Simulation summary

compound  space group  case  method  remark  result
Ruddlesden-Popper Sr₂HfO₄  I4/mmm  N incorporated on the O sublattice, site 4c at 0 0.5 0, in the growth that favours it most  r²SCAN with HSE06 band edges  further charges may be stable; The perfect crystal gains by a distortion that a defect or a carrier set off in another calculation, so it is probably unstable at 0 K, and these numbers are for the undistorted form  formation energy with Fermi level at valence band top (charge +3) -2.65 eV; formation energy with Fermi level at valence band top (charge +2) -1.62 eV; formation energy with Fermi level at valence band top (charge -1) 3.57 eV
orthorhombic Ta₂NiTe₅ (tantalum nickel telluride)  Cmcm  -  r²SCAN+rVV10  -  states at the Fermi level 0.22 per eV per atom